First-principles data

Compound  Symmetry  Method  Remark  Magnetic moment [μB/formula unit]
YGaTeO6  P312  r2SCAN  -  0.00
Hg1 Mg1 P4 Si2  I-4, #82  r2SCAN  -  0.00
LiPaN2  I41/amd  r2SCAN  -  0.00
Co1 O2 Zn1  Cm, #8  PBE  another spin order may be lower  3.01